First-principles data

NpNa4O5 (space group I4/m) (at 300 K) was studied in r2SCAN, where its cubic forces at classical thermal displacements percent of harmonic equals 16, its four phonon percent of heat carrying phonons scattering equals 14 and its tunnelling percent of conductivity equals 5. A Cu monovacancy in CuAsO4 (space group C2/m) (in equilibrium with the phases into which the crystal would decompose) was studied in r2SCAN+rVV10 with HSE06 band edges, where its formation energy with Fermi level at valence band top (charge -3) equals 8.99 eV. Pb5Hg7Ag2Nb2S4 (space group P3m1) was studied in r2SCAN, where its density equals 10.28 g/cm³, its cohesive energy equals 2.73 eV/atom and its states at Fermi level equals 0.32 per eV per atom. Within r2SCAN with HSE06 band edges, interstitial H in CuAuGa2O4 (space group P-6m2) (in the growth that favours it most) is found to have a formation energy with Fermi level in mid gap of 1.81 eV. Within r2SCAN, GaAu14Ag (space group Amm2) is found to have a mean Bader charge (Ag) of 0.24 e, a mean Bader charge (Au) of -0.06 e and a mean Bader charge (Ga) of 0.66 e. Sn-site Al in SnTiO4 (space group I4_1md) was studied in r2SCAN with HSE06 band edges, where its unpaired electrons (charge +1) equals 0.00, its unpaired electrons (charge 0) equals 1 and its unpaired electrons (charge -1) equals 0.00. Within r2SCAN, PbCuSc (space group P-62m) (+1.6% biaxial strain in the (10-10) plane) is found to have a lattice constant c of 4.448 Å, a density of 8.601 g/cm³, a mean distance to the nearest neighbour of 2.804 Å, a shortest distance from Pb to its first shell of neighbours of 2.697 Å, a longest distance from Pb to its first shell of neighbours of 3.008 Å and a strain normal to the (10-10) plane of -1.330 %. Within r2SCAN, a dilute Ga solute in Ru2BaGe2 (space group Fddd) (remark: it replaces Ge) is found to have a heat of solution at saturation of 0.29 eV and a change of volume of 1.2 Å³ per solute atom.